| compound | symmetry | functional | result |
|---|---|---|---|
| Ba2Au4In3Ga | P-4m2 | r²SCAN | distance to the convex hull 28 meV per atom; E$_{coh}$ per atom 3.40 eV/atom; DOS at E$_{F}$ 0.54 per eV per atom; bare electronic specific heat coefficient γ 12.8 mJ/(mol K²); mass per unit volume 9.58 g/cc; DFT+SOC formation energy -0.632 eV/atom |
| RuSi$_{2}$ | Cmce, orthorhombic | r2SCAN, quasi-harmonic to first order, at constant pressure, with the electrons' part, if any | constant-pressure heat capacity C$_{p}$ at 300 K computed with the r2SCAN functional 63.0 J/(mol K) |